orthorhombic MgSi [Cmcm] | DFT (r2SCAN) | electron-phonon coupling constant λ: 0.630 | electrons' mean free path at 300 K: 7.259 nm
FeB-type TiSi [Pnma] | DFT (r2SCAN) | electron-phonon coupling constant λ: 0.120 | electrons' mean free path at 300 K: 15.68 nm
cubic ZrAuZn$_{2}$ [F$\bar{4}$3m] | DFT (r2SCAN) | electron-phonon coupling constant λ: 0.849 | electrons' mean free path at 300 K: 3.170 nm